Calculated properties

Crystal & Symmetry & Functional & Result \\
\hline
NiPd$_4$Zn$_3$ & P4/mmm & DFT-r2SCAN & absorption of a small sphere in water (400 to 700 nm) 19 μm²/μm³; absorption of a small sphere in water (700 to 1350 nm) 5.2 μm²/μm³ \\
MnPdNi$_6$ & P$\bar{6}$m2 & OFR2 & density of states within about 0.2 eV of the Fermi level 1.252 states/eV per atom; spin polarisation near the Fermi level -71.22 %; largest spin moment on one atom 3.483 μB \\
Zr$_2$Zn$_2$Ga & P4/mbm & DFT-r2SCAN & unscreened plasma energy of free electrons 3.26 eV; least unscreened plasma energy over polarisations 2.85 eV; lowest plasmon 15.15 eV; sunlight absorbed by an opaque piece 46 %; daylight through a 10 nm film 20 %; width of hyperbolic range 0.00 eV \\
Ti$_2$VSb & P4$_2$/mmc & r²SCAN + spin-orbit coupling & magnetic anisotropy constant -0.15 MJ/m³; magnetic anisotropy energy -0.064 meV per magnetic atom \\